Crystal, Symmetry, System, Theory, Remark, Result
ordered Ga0.25Al0.75Sb0.75As0.25, "Pmm2, orthorhombic", ε_biax = +1.5% in the (100) plane, BEEF-vdW, -, lowest optical phonon at the zone centre (negative if imaginary) 58.87 cm⁻¹
YPd2Ge2, "I4/mmm, tetragonal", "+1% strain along the [100] axis, no transverse cell relaxation", PBEsol, -, lowest optical phonon at the zone centre (negative if imaginary) 75.87 cm⁻¹
GaSc2AlN4, Pmmm, -, PBEsol, -, lowest optical phonon at the zone centre (negative if imaginary) 64.02 cm⁻¹
Pt2Se2ClF3, "P1, triclinic", in the Pt2Te2ClF3 lattice, rVV10, -, lowest optical phonon at the zone centre (negative if imaginary) 63.94 cm⁻¹
Ag3AlGa2O6, "C2/m, monoclinic", uniaxially strained by +2% along [001], r2SCAN, -, lowest optical phonon at the zone centre (negative if imaginary) 82.84 cm⁻¹; mean electronic relative permittivity 5.493; long-wavelength refractive index (mean over directions) 2.344
Ti2Au, "I4/mmm, tetragonal", -, rVV10, -, lowest optical phonon at the zone centre (negative if imaginary) 116.7 cm⁻¹
Si2CGe, "P6_3mc, hexagonal", -, HSE06, -, lowest optical phonon at the zone centre (negative if imaginary) 69.47 cm⁻¹
NbTiMn4, "F-43m, cubic", in the HfTiMn4 lattice, r2SCAN, doubtful, lowest optical phonon at the zone centre (negative if imaginary) 166.8 cm⁻¹
CdO (cadmium oxide), "R3m, rhombohedral", uniaxially strained by +1% along [0001], PBEsol, -, lowest optical phonon at the zone centre (negative if imaginary) 43.40 cm⁻¹
Ca2FeCo3Si2P2, "C2, monoclinic", ε_biax = -1.2% in the (001) plane, PBEsol, -, lowest optical phonon at the zone centre (negative if imaginary) 172.3 cm⁻¹
Hf2TiS6, "P-3m1, trigonal", "+2% biaxial strain parallel to (0001), zero out-of-plane strain", rVV10, -, lowest optical phonon at the zone centre (negative if imaginary) -106.1 cm⁻¹
BiSb3S4Te2, "Cm, monoclinic", "+2% strain along the [010] axis, no transverse cell relaxation", rVV10, -, lowest optical phonon at the zone centre (negative if imaginary) -43.66 cm⁻¹
InGa2BSb3P, Cm, -, HSE06, -, lowest optical phonon at the zone centre (negative if imaginary) 34.54 cm⁻¹
HfSn3Zr4N2, "Fmmm, orthorhombic", -, r2SCAN, -, lowest optical phonon at the zone centre (negative if imaginary) -56.07 cm⁻¹
BiSb3P4Se4, P1, on the lattice of BiSb3P4S4, r²SCAN+D3(BJ), -, lowest optical phonon at the zone centre (negative if imaginary) 22.60 cm⁻¹
ordered Ta0.5Nb1.5Se, "P4mm, tetragonal", ε_biax = -3% in the (001) plane, rVV10, -, lowest optical phonon at the zone centre (negative if imaginary) 53.70 cm⁻¹